Computed values

r2SCAN run on Sc3TaO7 [C2221] finished: elongation of the equilibrium shape = 1.25, flatness of the equilibrium shape = 1.11, share of the equilibrium shape on its main form of face = 52 %, mean surface energy of the equilibrium shape = 0.93 J/m², formation energy of a 5 nm particle = -3.464 eV per atom, sphericity of the equilibrium shape = 0.87
r2SCAN run on La3Ni2O7 [Cmcm] finished: elongation of the equilibrium shape = 1.04, flatness of the equilibrium shape = 1.191, share of the equilibrium shape on its main form of face = 32 %, mean surface energy of the equilibrium shape = 1.19 J/m², formation energy of a 5 nm particle = -2.658 eV per atom, sphericity of the equilibrium shape = 0.95
r²SCAN+rVV10 run on Ag2MgSnSe4 [No. 121] (remark: with most of the surface rearranged) finished: elongation of the equilibrium shape = 1, flatness of the equilibrium shape = 1.35, share of the equilibrium shape on its main form of face = 43 %, mean surface energy of the equilibrium shape = 0.45 J/m², formation energy of a 5 nm particle = -0.450 eV per atom, sphericity of the equilibrium shape = 0.91
r2SCAN run on HoTaN2 [Pnma] finished: elongation of the equilibrium shape = 1.08, flatness of the equilibrium shape = 1.23, share of the equilibrium shape on its main form of face = 39 %, mean surface energy of the equilibrium shape = 1.92 J/m², formation energy of a 5 nm particle = -1.491 eV per atom, sphericity of the equilibrium shape = 0.93